{"compound": "LaCrOS2", "space_group": "Pnma", "method": "r2SCAN", "vib. free energy (50 K) [meV/atom]": 47, "vib. free energy (100 K) [meV/atom]": 45, "vib. free energy (200 K) [meV/atom]": 33, "vib. free energy (298 K) [meV/atom]": 11, "vib. free energy (600 K) [meV/atom]": -95, "vib. free energy (1000 K) [meV/atom]": -293}
{"compound": "Cu2YGe2", "space_group": "I4/mmm", "method": "r2SCAN", "vib. free energy (50 K) [meV/atom]": 29, "vib. free energy (100 K) [meV/atom]": 25, "vib. free energy (200 K) [meV/atom]": 5, "vib. free energy (298 K) [meV/atom]": -26, "vib. free energy (600 K) [meV/atom]": -164, "vib. free energy (1000 K) [meV/atom]": -407}
{"compound": "Pr3Si6N11", "space_group": "P4bm", "method": "r2SCAN", "vib. free energy (50 K) [meV/atom]": 95, "vib. free energy (100 K) [meV/atom]": 94, "vib. free energy (200 K) [meV/atom]": 89, "vib. free energy (298 K) [meV/atom]": 77, "vib. free energy (600 K) [meV/atom]": 12, "vib. free energy (1000 K) [meV/atom]": -125}
{"compound": "Na2PtH4", "space_group": "I4/mmm", "method": "r2SCAN", "vib. free energy (50 K) [meV/atom]": 129, "vib. free energy (100 K) [meV/atom]": 126, "vib. free energy (200 K) [meV/atom]": 115, "vib. free energy (298 K) [meV/atom]": 98, "vib. free energy (600 K) [meV/atom]": 18, "vib. free energy (1000 K) [meV/atom]": -134}
{"compound": "UNa4O5", "space_group": "I4/m", "method": "r2SCAN", "vib. free energy (50 K) [meV/atom]": 53, "vib. free energy (100 K) [meV/atom]": 52, "vib. free energy (200 K) [meV/atom]": 41, "vib. free energy (298 K) [meV/atom]": 22, "vib. free energy (600 K) [meV/atom]": -76, "vib. free energy (1000 K) [meV/atom]": -263}
{"compound": "AlAu2", "space_group": "Pnma", "method": "r2SCAN", "vib. free energy (50 K) [meV/atom]": 22, "vib. free energy (100 K) [meV/atom]": 15, "vib. free energy (200 K) [meV/atom]": -13, "vib. free energy (298 K) [meV/atom]": -53, "vib. free energy (600 K) [meV/atom]": -217, "vib. free energy (1000 K) [meV/atom]": -494}
{"compound": "PdCuAsO", "space_group": "P4/nmm", "method": "r2SCAN", "vib. free energy (50 K) [meV/atom]": 38, "vib. free energy (100 K) [meV/atom]": 34, "vib. free energy (200 K) [meV/atom]": 16, "vib. free energy (298 K) [meV/atom]": -12, "vib. free energy (600 K) [meV/atom]": -138, "vib. free energy (1000 K) [meV/atom]": -365}
{"compound": "BiBaLi", "space_group": "P6_3/mmc", "method": "r2SCAN+rVV10", "vib. free energy (50 K) [meV/atom]": 24, "vib. free energy (100 K) [meV/atom]": 17, "vib. free energy (200 K) [meV/atom]": -11, "vib. free energy (298 K) [meV/atom]": -50, "vib. free energy (600 K) [meV/atom]": -213, "vib. free energy (1000 K) [meV/atom]": -489}
{"compound": "quadruple perovskite Al4Mn3YO12", "method": "r2SCAN+U", "vib. free energy (50 K) [meV/atom]": 80, "vib. free energy (100 K) [meV/atom]": 79, "vib. free energy (200 K) [meV/atom]": 74, "vib. free energy (298 K) [meV/atom]": 63, "vib. free energy (600 K) [meV/atom]": -6, "vib. free energy (1000 K) [meV/atom]": -150}
{"compound": "TiGd2O5", "space_group": "P2_1/c", "method": "r2SCAN", "vib. free energy (50 K) [meV/atom]": 62, "vib. free energy (100 K) [meV/atom]": 60, "vib. free energy (200 K) [meV/atom]": 49, "vib. free energy (298 K) [meV/atom]": 31, "vib. free energy (600 K) [meV/atom]": -63, "vib. free energy (1000 K) [meV/atom]": -243}
{"compound": "TiK2F5", "space_group": "Pnma", "method": "r2SCAN+U", "vib. free energy (50 K) [meV/atom]": 43, "vib. free energy (100 K) [meV/atom]": 39, "vib. free energy (200 K) [meV/atom]": 23, "vib. free energy (298 K) [meV/atom]": -2, "vib. free energy (600 K) [meV/atom]": -121, "vib. free energy (1000 K) [meV/atom]": -337}
{"compound": "Cu2Y2O2TeS", "space_group": "P4mm", "method": "r2SCAN", "vib. free energy (50 K) [meV/atom]": 39, "vib. free energy (100 K) [meV/atom]": 35, "vib. free energy (200 K) [meV/atom]": 17, "vib. free energy (298 K) [meV/atom]": -11, "vib. free energy (600 K) [meV/atom]": -138, "vib. free energy (1000 K) [meV/atom]": -365}
{"compound": "chromium thiobromide (CrSBr)", "space_group": "Pmmn", "method": "r2SCAN+rVV10", "vib. free energy (50 K) [meV/atom]": 39, "vib. free energy (100 K) [meV/atom]": 36, "vib. free energy (200 K) [meV/atom]": 20, "vib. free energy (298 K) [meV/atom]": -6, "vib. free energy (600 K) [meV/atom]": -127, "vib. free energy (1000 K) [meV/atom]": -346}
{"compound": "α-dizirconium oxide phosphate", "method": "r2SCAN", "vib. free energy (50 K) [meV/atom]": 90, "vib. free energy (100 K) [meV/atom]": 89, "vib. free energy (200 K) [meV/atom]": 81, "vib. free energy (298 K) [meV/atom]": 68, "vib. free energy (600 K) [meV/atom]": -5, "vib. free energy (1000 K) [meV/atom]": -154}
{"compound": "Te2Se", "space_group": "R3m", "method": "r2SCAN+rVV10", "vib. free energy (50 K) [meV/atom]": 17, "vib. free energy (100 K) [meV/atom]": 8, "vib. free energy (200 K) [meV/atom]": -23, "vib. free energy (298 K) [meV/atom]": -65, "vib. free energy (600 K) [meV/atom]": -241, "vib. free energy (1000 K) [meV/atom]": -535}
{"compound": "CuFe5O8", "space_group": "F-43m", "method": "r2SCAN+U", "vib. free energy (50 K) [meV/atom]": 63, "vib. free energy (100 K) [meV/atom]": 62, "vib. free energy (200 K) [meV/atom]": 54, "vib. free energy (298 K) [meV/atom]": 39, "vib. free energy (600 K) [meV/atom]": -46, "vib. free energy (1000 K) [meV/atom]": -214}
{"compound": "Hg3Te2S", "space_group": "Cmc21", "method": "r2SCAN+rVV10", "vib. free energy (50 K) [meV/atom]": 15, "vib. free energy (100 K) [meV/atom]": 4, "vib. free energy (200 K) [meV/atom]": -33, "vib. free energy (298 K) [meV/atom]": -82, "vib. free energy (600 K) [meV/atom]": -275, "vib. free energy (1000 K) [meV/atom]": -591}
{"compound": "WMnZnO6", "space_group": "P4_2nm", "method": "r2SCAN+U", "vib. free energy (50 K) [meV/atom]": 72, "vib. free energy (100 K) [meV/atom]": 71, "vib. free energy (200 K) [meV/atom]": 64, "vib. free energy (298 K) [meV/atom]": 49, "vib. free energy (600 K) [meV/atom]": -30, "vib. free energy (1000 K) [meV/atom]": -189}
{"compound": "Fe4NiCuO8", "space_group": "C2/m", "method": "r2SCAN+U", "vib. free energy (50 K) [meV/atom]": 66, "vib. free energy (100 K) [meV/atom]": 65, "vib. free energy (200 K) [meV/atom]": 58, "vib. free energy (298 K) [meV/atom]": 43, "vib. free energy (600 K) [meV/atom]": -39, "vib. free energy (1000 K) [meV/atom]": -203}
{"compound": "BaGe6N8", "space_group": "Imm2", "method": "r2SCAN", "vib. free energy (50 K) [meV/atom]": 78, "vib. free energy (100 K) [meV/atom]": 77, "vib. free energy (200 K) [meV/atom]": 68, "vib. free energy (298 K) [meV/atom]": 52, "vib. free energy (600 K) [meV/atom]": -29, "vib. free energy (1000 K) [meV/atom]": -190}
{"compound": "trivanadium heptaoxide (V3O7)", "space_group": "Pmmn", "method": "r2SCAN+U+rVV10", "vib. free energy (50 K) [meV/atom]": 79, "vib. free energy (100 K) [meV/atom]": 78, "vib. free energy (200 K) [meV/atom]": 71, "vib. free energy (298 K) [meV/atom]": 56, "vib. free energy (600 K) [meV/atom]": -21, "vib. free energy (1000 K) [meV/atom]": -177}
{"compound": "PtZn2O4", "space_group": "P4_322", "method": "r2SCAN", "vib. free energy (50 K) [meV/atom]": 66, "vib. free energy (100 K) [meV/atom]": 64, "vib. free energy (200 K) [meV/atom]": 55, "vib. free energy (298 K) [meV/atom]": 39, "vib. free energy (600 K) [meV/atom]": -48, "vib. free energy (1000 K) [meV/atom]": -218}
{"compound": "AgBS2", "space_group": "I-42d", "method": "r2SCAN", "vib. free energy (50 K) [meV/atom]": 56, "vib. free energy (100 K) [meV/atom]": 52, "vib. free energy (200 K) [meV/atom]": 38, "vib. free energy (298 K) [meV/atom]": 15, "vib. free energy (600 K) [meV/atom]": -92, "vib. free energy (1000 K) [meV/atom]": -291}
{"compound": "MgRh6As4", "space_group": "P-6m2", "method": "r2SCAN", "vib. free energy (50 K) [meV/atom]": 30, "vib. free energy (100 K) [meV/atom]": 26, "vib. free energy (200 K) [meV/atom]": 8, "vib. free energy (298 K) [meV/atom]": -22, "vib. free energy (600 K) [meV/atom]": -156, "vib. free energy (1000 K) [meV/atom]": -394}